{"compound": "Ni3Ge2", "space_group": "Pmma", "method": "r2SCAN", "rise of the highest Raman-active line for 1% of linear compression [cm⁻¹]": 15.2}